Calculated properties

| Compound | Symmetry | Method | Result |
|---|---|---|---|
| Fe1 Gd1 H6 Na1 | F-43m, No. 216 | DFT-r2SCAN | formation energy -0.49 eV per atom |
| Ag2PF6 | C2/c | DFT-HSE06 | calculated band gap 0.00 eV |
| bilayer with WTe2 on top of WSTe | - | r2SCAN+rVV10 | binding energy per unit area 17.76 meV/Å^2; interlayer separation 3.94 Å; interfacial dipole step ΔV 0.046 eV |
| CoU2O6 | P321 | DFT-HSE06 | calculated minimum vertical gap between the valence and conduction bands 3.62 eV |